Within DFT-r2SCAN, Mn22SiC6 in Fm-3m is found to have a nearest neighbours (Mn–C) of 2.04 Å, a nearest neighbours (Mn–Mn) of 2.45 Å and a nearest neighbours (Mn–Si) of 2.55 Å. PuNa2F8 in I4/mmm was studied in DFT-r2SCAN, where its nearest neighbours (Pu–F) equals 2.11 Å and its nearest neighbours (Na–F) equals 2.39 Å. PtPd5Se12 in C2/m was studied in r2SCAN+rVV10, where its nearest neighbours (Pd–Se) equals 2.51 Å and its nearest neighbours (Pt–Se) equals 2.51 Å. Within r2SCAN+rVV10, InMgRbAs2 in C2/m is found to have a nearest neighbours (Mg–As) of 2.62 Å, a nearest neighbours (In–As) of 2.64 Å and a nearest neighbours (Rb–As) of 3.45 Å.